First-principles data

r2SCAN+rVV10 predicts that C4H16CaCl2N8O4 [#14] has a mean Bader basin volume (Ca) of 12.2 Å³, a mean Bader basin volume (C) of 3.9 Å³, a mean Bader basin volume (O) of 16.5 Å³, a mean Bader basin volume (N) of 16.7 Å³, a mean Bader basin volume (H) of 3.1 Å³ and a mean Bader basin volume (Cl) of 34.5 Å³.
r2SCAN+rVV10 predicts that R-3m B13C2(01-12) on a Pmc21 AlInN2(100) [wurtzite (11-20)] substrate has a shortest distance across of 1.51 Å and an interface dipole of 0.77 eV.
MACE-MPA-0 (machine-learned potential) gives FeNiPdPt [#25] ((100)-plane biaxial strain: -2.4%) a volume of 13.5 Å³ per atom.
HSE12s predicts that the (10-11) surface of AlB2-type TiB2 [P6/mmm] (10.1 Å film) has a calculated band gap of 0.00 eV. When bulk TiB2 (P6/mmm) is measured, the band gap is 0 eV (a metal, no gap).
DFT (r2SCAN) gives Al3B4EuO12 [#5] a volume of 9.1 Å³ per atom.
PET-OMAD-S (machine-learned potential) predicts that Au3BaSr [#38] has a shear modulus (Hill average) of 15.52 GPa, a Young's modulus (Hill average) of 41.57 GPa, a highest zone-centre vibration of the computed cell of 134.3 cm⁻¹, an energy of mixing from Ba2Au3 and Sr2Au3 in the Cmcm structure of 7.808 meV/atom, a Poisson's ratio (Hill average) of 0.339 and a longitudinal speed of sound in a polycrystal of 2.565 km/s.
DFT (r2SCAN) gives Al4CoCuY2 [#38] an interband ε2 (3 eV) of 12 and an interband ε2 (5 eV) of 8.6.
r2SCAN+rVV10 with HSE06 band edges gives a Cd antisite on the Se site in ordered Mg0.5Cd0.5Se [#156] (crystallographic site 1a located at 0, 0, 0.63) a unpaired electrons (charge +2) of 0.00, a unpaired electrons (charge +1) of 1 and a unpaired electrons (charge 0) of 0.00.